First-principles data

[r2SCAN, against HSE06's band edges] Ag2CuAsO4 in P1, Fe on Ag's site: defect-related photoluminescence (PL) peak energy = 0.26 eV, classical carrier capture barrier ΔEb = 0.05 eV